Al$_2$CsI$_7$ (Pnma) | diffusion Monte Carlo on cohesion (with LDA's fixed nodes, against r²SCAN) | correction by diffusion Monte Carlo to the cohesive energy: 0.11 eV per atom